Calculated properties

Calculations on Zn3CdHg6S2Te8 in Cm with Stillinger-Weber (force field) yield a unit-cell volume of 1200 Å³ and a number of atoms in the cell of 40.
With r2SCAN, we obtain for CdGeAs2 (cadmium germanium arsenide) in C2 a volume of the conventional unit cell of 203.0 Å³ and a number of formula units Z of 2.
With EAM (force field), we obtain for TaWCo6 in P-6m2 a cell volume of 97.32 Å³, a number of atoms in the cell of 8 and a volume per atom of 12.16 Å³.
With EAM (force field), we obtain for NiCu in P-6m2 a unit cell volume (Z = 1) of 23.05 Å³.
Calculations on ScInN2 in R-3m with PBEsol yield a volume of the unit cell (hexagonal axes) of 142.6 Å³, a number of formula units Z of 3 and a volume per atom of 11.88 Å³.
With PBE, we obtain for ZnAl2S4 in Fd-3m a unit cell volume (Z = 8) of 1026 Å³.
Calculations on Hg3ZnBr4 in C2/m with r2SCAN+D4 yield a conventional cell volume (32 atoms) of 934.1 Å³ and a volume per atom of 29.19 Å³.
With r2SCAN+rVV10, we obtain for BaCaS2 in P4/nmm a unit cell volume of 225.2 Å³ and a number of formula units Z of 2.
Calculations on Ge2Te3 in P-31m with r2SCAN+rVV10 yield a unit cell volume of 294.9 Å³ and a number of atoms in the cell of 10.
With MS-PBEl, we obtain for Ta2Si3C4Ge in I-4m2 a volume of the conventional unit cell (20 atoms) of 273.5 Å³.
With rev-vdW-DF2, we obtain for AlI3 in P21/c a unit cell volume (16 atoms) of 651.8 Å³ and a volume per atom of 40.74 Å³.
Calculations on KCuO2 in Cmcm with PBEsol yield a unit cell volume of 276.4 Å³ and a number of formula units Z of 4.
With r2SCAN+D3(BJ), we obtain for AlGaS3 in R3m a unit cell volume (hexagonal axes, 15 atoms) of 276.5 Å³.
Calculations on erbium hafnate pyrochlore with r2SCAN yield a volume of the unit cell of 1120 Å³ and a number of formula units Z of 8.
Calculations on Hg2Pt2Ga in P4/mbm with PET-OMat-S (machine-learned potential) yield a cell volume V of 191.4 Å³, a number of formula units Z of 2 and a volume per atom of 19.14 Å³.
With PBEsol, we obtain for YAlN2 in Pmmn a volume of the conventional unit cell (8 atoms) of 91.64 Å³ and a volume per atom of 11.45 Å³.
With r2SCAN, we obtain for Mg3Ni20B6 in Fm-3m a cell volume V (116 atoms) of 1146 Å³.
Calculations on In2AlPAs2 in P3m1 with MACE-MPA-0 (machine-learned potential) yield a volume of the unit cell of 158.2 Å³ and a number of formula units Z of 1.
Calculations on cubic BAs in F-43m with PBE+D3(BJ) yield a volume of the conventional unit cell of 110.6 Å³, a number of atoms in the cell of 8 and a volume per atom of 13.83 Å³.
With rSCAN, we obtain for NbIrGe in P-6m2 a unit-cell volume (3 atoms) of 46.08 Å³ and a volume per atom of 15.36 Å³.
Calculations on Re3Ir in I4/mmm with MACE-MPA-0 (machine-learned potential) yield a conventional cell volume of 118.5 Å³, a number of atoms in the cell of 8 and a volume per atom of 14.81 Å³.
With r2SCAN, we obtain for Y3SiSe2 in Immm a cell volume of 294.0 Å³ and a number of atoms in the cell of 12.
With PBEsol, we obtain for Ti4Ru3In in P4/mmm a unit-cell volume of 120.9 Å³, a number of atoms in the cell of 8 and a volume per atom of 15.11 Å³.
Calculations on MgCuF4 in Cmmm with PBEsol yield a volume of the unit cell (Z = 2) of 132.9 Å³.